DFT results

According to DFT (PBEsol), In3AlAs3P (R3m) has a volume of the conventional unit cell (hexagonal axes, 24 atoms) of 626.9 Å³.

At the r2SCAN meta-GGA level, monoclinic AgV2S4 (C2/m, #12) shows a volume of the conventional unit cell (Z = 2) of 255.1 Å³ and a volume per atom of 18.22 Å³.

At the PET-OMat-S (machine-learned potential) level, Li2Be2PBi (P4mm) shows a volume of the conventional unit cell of 96.70 Å³ and a number of atoms in the cell of 6.

According to r2SCAN meta-GGA, cubic HfPdNiAl (F-43m, #216) has a volume of the conventional unit cell (Z = 4) of 240.9 Å³.